First-principles data

We ran r²SCAN on CaMgAg2Ga2 (P-3m1, trigonal) and found that its Mg quadrupolar coupling magnitude is 2.60 MHz, its position of the highest-frequency peak in the magnesium NQR spectrum is 0.781 MHz, its electric field gradient (EFG) V_zz at silver nuclei is 5.50 ×10²¹ V/m², its EFG asymmetry parameter η at the Ag site is 0.00, its electric field gradient (EFG) V_zz at gallium nuclei is 7.53 ×10²¹ V/m² and its EFG asymmetry parameter η at the Ga site is 0.00. We ran r²SCAN on Ti2VAg (P4/mmm, tetragonal) and found that its V quadrupolar coupling magnitude is 6.85 MHz, its position of the highest-frequency peak in the vanadium NQR spectrum is 1.47 MHz, its electric field gradient (EFG) V_zz at silver nuclei is -9.97 ×10²¹ V/m² and its EFG asymmetry parameter η at the Ag site is 0.00. We ran r²SCAN on SrCaY2In4 (R-3m, rhombohedral) and found that its Ca quadrupolar coupling magnitude is 0.053 MHz, its position of the highest-frequency peak in the calcium NQR spectrum is 0.011 MHz, its electric field gradient (EFG) V_zz at yttrium nuclei is 0.23 ×10²¹ V/m² and its EFG asymmetry parameter η at the Y site is 0.00. When BaMgInAl2 (Imm2) is calculated with r²SCAN, the Mg quadrupolar coupling magnitude is 5.85 MHz, the position of the highest-frequency peak in the magnesium NQR spectrum is 1.72 MHz, the electric field gradient (EFG) V_zz at indium nuclei is 3.38 ×10²¹ V/m², the EFG asymmetry parameter η at the In site is 0.49, the In quadrupolar coupling magnitude is 63.0 MHz and the position of the highest-frequency peak in the indium NQR spectrum is 10.3 MHz. When InNb(PO4)2 (C2/m, monoclinic) is calculated with r²SCAN, the Nb quadrupolar coupling magnitude is 24.6 MHz, the position of the highest-frequency peak in the niobium NQR spectrum is 3.86 MHz, the electric field gradient (EFG) V_zz at phosphorus nuclei is -5.36 ×10²¹ V/m² and the EFG asymmetry parameter η at the P site is 0.17. We ran r²SCAN on CaAu4In (Cmcm) and found that its In quadrupolar coupling magnitude is 174 MHz and its position of the highest-frequency peak in the indium NQR spectrum is 26.9 MHz. When K2NiSe2 (Immm, orthorhombic) is calculated with r2SCAN+rVV10, the Ni quadrupolar coupling magnitude is 52.9 MHz, the position of the highest-frequency peak in the nickel NQR spectrum is 26.5 MHz, the electric field gradient (EFG) V_zz at selenium nuclei is -15.1 ×10²¹ V/m² and the EFG asymmetry parameter η at the Se site is 0.19. We ran r2SCAN+rVV10 on KSr2YI8 (P2/m, monoclinic) and found that its Sr quadrupolar coupling magnitude is 9.30 MHz, its position of the highest-frequency peak in the strontium NQR spectrum is 1.44 MHz, its electric field gradient (EFG) V_zz at yttrium nuclei is 3.68 ×10²¹ V/m² and its EFG asymmetry parameter η at the Y site is 0.24. We ran r2SCAN+U on Sr2CaNpO6 (P2_1/c, monoclinic) and found that its Ca quadrupolar coupling magnitude is 0.659 MHz and its position of the highest-frequency peak in the calcium NQR spectrum is 0.128 MHz. When NaBeZnAs2 (C2/m, monoclinic) is calculated with r²SCAN, the Be quadrupolar coupling magnitude is 0.138 MHz, the position of the highest-frequency peak in the beryllium NQR spectrum is 0.073 MHz, the electric field gradient (EFG) V_zz at zinc nuclei is 2.31 ×10²¹ V/m², the EFG asymmetry parameter η at the Zn site is 0.84, the Zn quadrupolar coupling magnitude is 6.80 MHz and the position of the highest-frequency peak in the zinc NQR spectrum is 1.85 MHz. When barium metagermanate (P2_12_12_1, orthorhombic) is calculated with r²SCAN, the Ge quadrupolar coupling magnitude is 56.3 MHz and the position of the highest-frequency peak in the germanium NQR spectrum is 8.84 MHz. When Hf2TiNi4Si4 (Immm) is calculated with r²SCAN, the Ti quadrupolar coupling magnitude is 7.80 MHz, the position of the highest-frequency peak in the titanium NQR spectrum is 1.67 MHz, the electric field gradient (EFG) V_zz at nickel nuclei is -2.26 ×10²¹ V/m², the EFG asymmetry parameter η at the Ni site is 0.73, the Ni quadrupolar coupling magnitude is 8.87 MHz and the position of the highest-frequency peak in the nickel NQR spectrum is 4.81 MHz. We ran r2SCAN+U on CsLiCeCl5 (C2/c) and found that its Li quadrupolar coupling magnitude is 0.021 MHz and its position of the highest-frequency peak in the lithium NQR spectrum is 0.012 MHz. When KLiPaTe3 (Cmcm, orthorhombic) is calculated with r2SCAN+rVV10, the Li quadrupolar coupling magnitude is 0.032 MHz and the position of the highest-frequency peak in the lithium NQR spectrum is 0.017 MHz. We ran r2SCAN+rVV10 on PuHBrCl (R3m) and found that its Br quadrupolar coupling magnitude is 29.5 MHz, its position of the highest-frequency peak in the bromine NQR spectrum is 15.2 MHz, its electric field gradient (EFG) V_zz at chlorine nuclei is 0.89 ×10²¹ V/m², its EFG asymmetry parameter η at the Cl site is 0.44, its Cl quadrupolar coupling magnitude is 1.75 MHz and its position of the highest-frequency peak in the chlorine NQR spectrum is 0.904 MHz. When EuLu2F8 (C2/m) is calculated with r²SCAN, the Lu quadrupolar coupling magnitude is 879 MHz and the position of the highest-frequency peak in the lutetium NQR spectrum is 188 MHz. We ran r²SCAN on SrZnOSe (P6_3mc, hexagonal) and found that its Zn quadrupolar coupling magnitude is 21.0 MHz, its position of the highest-frequency peak in the zinc NQR spectrum is 6.30 MHz, its electric field gradient (EFG) V_zz at oxygen nuclei is 5.53 ×10²¹ V/m², its EFG asymmetry parameter η at the O site is 0.00, its O quadrupolar coupling magnitude is 3.42 MHz and its position of the highest-frequency peak in the oxygen NQR spectrum is 1.03 MHz. We ran r2SCAN+rVV10 on CaMgSn2Se4 (P2/m, monoclinic) and found that its Mg quadrupolar coupling magnitude is 0.510 MHz and its position of the highest-frequency peak in the magnesium NQR spectrum is 0.138 MHz. We ran r²SCAN on BaAuAl2Si (I4mm, tetragonal) and found that its Al quadrupolar coupling magnitude is 7.25 MHz, its position of the highest-frequency peak in the aluminum NQR spectrum is 2.04 MHz and its EFG asymmetry parameter η at the Si site is 0.00. When Ti3NiIr2In2Al (Amm2, orthorhombic) is calculated with r²SCAN, the In quadrupolar coupling magnitude is 162 MHz, the position of the highest-frequency peak in the indium NQR spectrum is 26.9 MHz, the electric field gradient (EFG) V_zz at aluminum nuclei is 1.30 ×10²¹ V/m², the EFG asymmetry parameter η at the Al site is 0.41, the Al quadrupolar coupling magnitude is 4.62 MHz and the position of the highest-frequency peak in the aluminum NQR spectrum is 1.34 MHz. We ran r²SCAN on LaMgPdGa2 (Imm2, orthorhombic) and found that its Mg quadrupolar coupling magnitude is 2.57 MHz, its position of the highest-frequency peak in the magnesium NQR spectrum is 0.690 MHz, its electric field gradient (EFG) V_zz at palladium nuclei is 8.51 ×10²¹ V/m², its EFG asymmetry parameter η at the Pd site is 0.06, its Pd quadrupolar coupling magnitude is 136 MHz and its position of the highest-frequency peak in the palladium NQR spectrum is 40.7 MHz. We ran r²SCAN on Rh5Zn2GaB2 (P4/mbm, tetragonal) and found that its Ga quadrupolar coupling magnitude is 11.2 MHz, its position of the highest-frequency peak in the gallium NQR spectrum is 5.58 MHz, its electric field gradient (EFG) V_zz at boron nuclei is 0.45 ×10²¹ V/m², its EFG asymmetry parameter η at the B site is 0.49, its B quadrupolar coupling magnitude is 0.438 MHz and its position of the highest-frequency peak in the boron NQR spectrum is 0.227 MHz. We ran r²SCAN on ScInF4 (C2/c, monoclinic) and found that its In quadrupolar coupling magnitude is 131 MHz and its position of the highest-frequency peak in the indium NQR spectrum is 21.9 MHz. When Ba6Ge2ON (P21/c) is calculated with r2SCAN+rVV10, the O quadrupolar coupling magnitude is 0.154 MHz, the position of the highest-frequency peak in the oxygen NQR spectrum is 0.045 MHz, the electric field gradient (EFG) V_zz at nitrogen nuclei is -0.23 ×10²¹ V/m², the EFG asymmetry parameter η at the N site is 0.54, the N quadrupolar coupling magnitude is 0.114 MHz and the position of the highest-frequency peak in the nitrogen NQR spectrum is 0.101 MHz. When ZrNi2Rh (P4/mmm) is calculated with r²SCAN, the Ni quadrupolar coupling magnitude is 8.80 MHz, the position of the highest-frequency peak in the nickel NQR spectrum is 4.49 MHz, the electric field gradient (EFG) V_zz at rhodium nuclei is -8.48 ×10²¹ V/m² and the EFG asymmetry parameter η at the Rh site is 0.00. When Bi2Cu2InO4Se2 (I4/mmm) is calculated with r2SCAN+rVV10, the Cu quadrupolar coupling magnitude is 10.0 MHz, the position of the highest-frequency peak in the copper NQR spectrum is 5.02 MHz, the electric field gradient (EFG) V_zz at indium nuclei is -0.52 ×10²¹ V/m², the EFG asymmetry parameter η at the In site is 0.00, the In quadrupolar coupling magnitude is 9.73 MHz and the position of the highest-frequency peak in the indium NQR spectrum is 1.62 MHz. When Mg2Rh3Ga2 (C2/m) is calculated with r²SCAN, the Ga quadrupolar coupling magnitude is 31.4 MHz and the position of the highest-frequency peak in the gallium NQR spectrum is 16.0 MHz. We ran r²SCAN on Ba2Pd4InGe (P-3m1, trigonal) and found that its In quadrupolar coupling magnitude is 308 MHz, its position of the highest-frequency peak in the indium NQR spectrum is 51.3 MHz, its electric field gradient (EFG) V_zz at germanium nuclei is 8.04 ×10²¹ V/m², its EFG asymmetry parameter η at the Ge site is 0.00, its Ge quadrupolar coupling magnitude is 38.1 MHz and its position of the highest-frequency peak in the germanium NQR spectrum is 6.35 MHz. When TiVSnC (P-3m1) is calculated with r²SCAN, the V quadrupolar coupling magnitude is 1.86 MHz, the position of the highest-frequency peak in the vanadium NQR spectrum is 0.400 MHz, the electric field gradient (EFG) V_zz at tin nuclei is -27.9 ×10²¹ V/m² and the EFG asymmetry parameter η at the Sn site is 0.00. We ran r2SCAN+U on KNaWF6 (P-31c, trigonal) and found that its Na quadrupolar coupling magnitude is 0.971 MHz, its position of the highest-frequency peak in the sodium NQR spectrum is 0.486 MHz, its electric field gradient (EFG) V_zz at tungsten nuclei is 39.7 ×10²¹ V/m², its EFG asymmetry parameter η at the W site is 0.00, its electric field gradient (EFG) V_zz at fluorine nuclei is 7.95 ×10²¹ V/m² and its EFG asymmetry parameter η at the F site is 0.43. We ran r²SCAN on BiCuSnS4 (Imma, orthorhombic) and found that its Cu quadrupolar coupling magnitude is 10.0 MHz, its position of the highest-frequency peak in the copper NQR spectrum is 5.16 MHz, its electric field gradient (EFG) V_zz at tin nuclei is -6.05 ×10²¹ V/m² and its EFG asymmetry parameter η at the Sn site is 0.29. We ran r²SCAN on Mg2PdSn (P4/mmm) and found that its Pd quadrupolar coupling magnitude is 56.7 MHz, its position of the highest-frequency peak in the palladium NQR spectrum is 17.0 MHz, its electric field gradient (EFG) V_zz at tin nuclei is -5.76 ×10²¹ V/m² and its EFG asymmetry parameter η at the Sn site is 0.00.